First-principles data

[r2SCAN] BeCd3SeTe3 (Amm2, #38): conventional cell volume = 483.7 Å³, number of formula units Z = 2
[rev-vdW-DF2] Pb3Si2C3 (P3m1): conventional cell volume (8 atoms) = 142.6 Å³, volume per atom = 17.82 Å³
[r2SCAN] HfTi4NbN6 (P4/mmm, #123): conventional cell volume = 121.6 Å³, number of formula units Z = 1
[r2SCAN+rVV10] Rb2HgCd2Te4 (I222, #23): conventional cell volume (Z = 4) = 1300 Å³
[rev-vdW-DF2] MgAl2PbO6 (P-3m1, #164): conventional cell volume = 115.6 Å³, number of formula units Z = 1
[HISS] Y2Pt2In (Immm, #71): conventional cell volume (10 atoms) = 218.5 Å³, volume per atom = 21.85 Å³
[HSEsol] NdPt2 (Fd-3m, #227): conventional cell volume = 451.4 Å³, number of formula units Z = 8, volume per atom = 18.81 Å³
[PET-OMAD-S (machine-learned potential)] Sn2Pt2S7Se (Cm, #8): conventional cell volume (24 atoms) = 532.1 Å³
[MACE-MPA-0 (machine-learned potential)] MgCd3Te4 (P-4m2, #115): conventional cell volume = 290.3 Å³, number of formula units Z = 1, volume per atom = 36.29 Å³
[r2SCAN+U] CaCu3MnRu3O12 (R-3, #148): conventional cell volume (hexagonal axes, Z = 3) = 611.4 Å³, volume per atom = 10.19 Å³
[optB86b-vdW] MgGa2SiN4 (Pmn2_1, #31): conventional cell volume = 178.6 Å³, number of formula units Z = 2
[PBE] Be5Pt (F-43m, #216): conventional cell volume = 212.9 Å³, number of atoms in the cell = 24, volume per atom = 8.872 Å³
[r2SCAN] AuPd2CoSn2 (P3m1, #156): conventional cell volume = 98.49 Å³, number of formula units Z = 1
[SevenNet-0 (machine-learned potential)] TaNi7 (Fm-3m, #225): conventional cell volume (Z = 4) = 373.0 Å³
[r2SCAN] Sc3Pd2Cu (P4/mmm, #123): conventional cell volume (Z = 1) = 105.4 Å³
[PBE] Ni21Pb2C6 (Fm-3m, #225): conventional cell volume = 1173 Å³, number of atoms in the cell = 116, volume per atom = 10.11 Å³
[HSE06] NbW2Mo5 (I4/mmm, #139): conventional cell volume = 251.9 Å³, number of atoms in the cell = 16
[r2SCAN+rVV10] RbLaCdCl6 (P-31c, #163): conventional cell volume (Z = 2) = 592.7 Å³
[r2SCAN] Al2Mo3N6 (P6322): conventional cell volume = 212.1 Å³, number of formula units Z = 2
[r2SCAN] CdGeAsP (I2_12_12_1, #24): conventional cell volume = 381.0 Å³, number of atoms in the cell = 16
[r2SCAN] TlAgTe (Pnma, #62): conventional cell volume (Z = 4) = 342.1 Å³
[PET-OMat-S (machine-learned potential)] V4PbC2As (P-6m2, #187): conventional cell volume (8 atoms) = 105.4 Å³, volume per atom = 13.18 Å³
[r2SCAN] C40 NbSi2 (P6_222, #180): conventional cell volume = 131.0 Å³, number of atoms in the cell = 9
[PBEsol] KSrBi (P63/mmc): conventional cell volume (6 atoms) = 215.9 Å³
[PBEsol] Ru3Pd (Pm-3m, #221): conventional cell volume = 54.42 Å³, number of atoms in the cell = 4
[rVV10] WSnS4 (P-6m2, #187): conventional cell volume (6 atoms) = 124.6 Å³
[r2SCAN] V5Al8 (Cm): conventional cell volume (52 atoms) = 773.8 Å³, volume per atom = 14.88 Å³
[MACE-MPA-0 (machine-learned potential)] Nb6CN2 (P312, #149): conventional cell volume (Z = 1) = 125.3 Å³
[r2SCAN] Cu2Zn2VW3O16 (P2): conventional cell volume (Z = 1) = 252.0 Å³
[PBEsol] Co5In2Ni (R3m): conventional cell volume (hexagonal axes) = 314.3 Å³, number of formula units Z = 3
[SevenNet-l3i5 (machine-learned potential)] Sm (P6_3/mmc, #194): conventional cell volume (2 atoms) = 68.66 Å³
[r2SCAN] YRu4Si6 (I-42m, #121): conventional cell volume = 353.6 Å³, number of atoms in the cell = 22